Within HSE06+D3, Cu2CdSnSeS3 (space group Cm) is found to have a unit cell volume of 341.1 Å³ and a number of formula units Z of 2.
Ba2LaTaO6 (space group R-3) was studied in RPBE, where its cell volume V (hexagonal axes) equals 510.4 Å³, its number of atoms in the cell equals 30 and its volume per atom equals 17.01 Å³.
Fe3CoPdNi (space group P4mm) was studied in DFT (LDA), where its cell volume equals 68.29 Å³ and its number of formula units Z equals 1.
Within BEEF-vdW, ThCr2Si2-type SrCo2Si2 (space group I4/mmm) is found to have a conventional cell volume (Z = 2) of 166.0 Å³.
SnH2B2O5 (space group Cm) was studied in r²SCAN+rVV10, where its unit cell volume equals 187.2 Å³, its number of atoms in the cell equals 20 and its volume per atom equals 9.360 Å³.
Ba5Mn5O13 (space group P4/m) was studied in DFT (r2SCAN), where its cell volume V (23 atoms) equals 314.1 Å³ and its volume per atom equals 13.65 Å³.
Ca2Ir3Si (space group R-3m) was studied in vdW-DF2, where its volume of the unit cell (hexagonal axes) equals 340.1 Å³ and its number of atoms in the cell equals 18.
Ag2Te2S (space group C2/m) was studied in DFT (PBEsol), where its unit-cell volume (20 atoms) equals 521.4 Å³ and its volume per atom equals 26.07 Å³.
Within PET-OMat-S+D3(BJ) (machine-learned potential), AlBSb2 (space group P3m1) is found to have a volume of the unit cell of 278.7 Å³ and a number of formula units Z of 3.
MnCo3C (space group Pm-3m) was studied in DFT (r2SCAN), where its cell volume V (Z = 1) equals 52.70 Å³ and its volume per atom equals 10.54 Å³.
MgZnSnO4 (space group Imma) was studied in r²SCAN+D3(BJ)-ATM, where its unit cell volume (Z = 4) equals 316.8 Å³.
Within PET-OMat-S (machine-learned potential), Pb3Hg5S7Se (space group P3m1) is found to have a unit cell volume (Z = 1) of 489.4 Å³.
TaNb3Se2 (space group C2/m) was studied in r²SCAN+rVV10, where its unit cell volume equals 444.2 Å³, its number of atoms in the cell equals 24 and its volume per atom equals 18.51 Å³.
Within hybrid DFT (HSE06), Co2Sn3Ge (space group Pn-3m) is found to have a unit-cell volume of 214.3 Å³ and a number of formula units Z of 2.
MgInGaO4 (space group Imma) was studied in DFT (PBEsol), where its cell volume (28 atoms) equals 325.9 Å³ and its volume per atom equals 11.64 Å³.
Within DFT (PBEsol), TaP (space group I41md) is found to have a cell volume of 123.7 Å³ and a number of atoms in the cell of 8.